Calculations on intermetallic ScAg2 (space group I4/mmm, No. 139) with LDA yield a cell volume of 104.0 Å³ and a number of formula units Z of 2.
Calculations on Ce2AsON (space group I-4m2, No. 119) with r2SCAN yield a cell volume of 183.7 Å³ and a number of formula units Z of 2.
Calculations on Sr4HgCdGe2 (space group R-3m) with PET-MAD-S 1.6 (machine-learned potential) yield a cell volume (hexagonal axes) of 722.3 Å³ and a number of formula units Z of 3.
Calculations on Y2CoZnC (space group P4/mmm) with optB88-vdW yield a cell volume of 89.62 Å³ and a number of formula units Z of 1.
Calculations on intermetallic Ag7Cu (space group Fm-3m, No. 225) with PBEsol yield a cell volume of 514.1 Å³ and a number of formula units Z of 4.
Calculations on LuTc2SiC (space group Cmcm) with r2SCAN yield a cell volume (Z = 4) of 293.0 Å³.
With r2SCAN+rVV10, we obtain for intermetallic SrCaIrZn (space group R3m, No. 160) a cell volume (hexagonal axes) of 357.4 Å³ and a number of formula units Z of 3.
With r2SCAN, we obtain for intermetallic VW3 (space group I4/mmm, No. 139) a cell volume of 121.8 Å³ and a number of atoms in the cell of 8.
Calculations on Ba3MgO (barium magnesium oxide) (space group Pm-3m, No. 221) with SevenNet-0 (machine-learned potential) yield a cell volume (Z = 1) of 179.9 Å³ and a volume per atom of 35.98 Å³.
With r2SCAN, we obtain for WAlSe4 (tungsten aluminum selenide) (space group Cmmm, No. 65) a cell volume (Z = 2) of 269.5 Å³.
Calculations on intermetallic Ti2Zn3Sn (space group Immm, No. 71) with r2SCAN yield a cell volume (Z = 4) of 387.4 Å³.
With LAK, we obtain for SrTiO3 (strontium titanium oxide) (space group P4mm, No. 99) a cell volume (Z = 1) of 61.28 Å³.
Calculations on RuIr3O8 (ruthenium iridium oxide) (space group C2/m, No. 12) with r2SCAN yield a cell volume of 256.2 Å³ and a number of formula units Z of 2.
Calculations on LiZrIrSn (space group F-43m) with PET-OMAD-S (machine-learned potential) yield a cell volume (16 atoms) of 265.0 Å³.
With r2SCAN+U, we obtain for SrBiCoRuO6 (space group Pc) a cell volume (Z = 2) of 248.0 Å³.
Calculations on Ta5Si (space group R-3m) with HSE06 yield a cell volume (hexagonal axes, Z = 3) of 320.4 Å³ and a volume per atom of 17.80 Å³.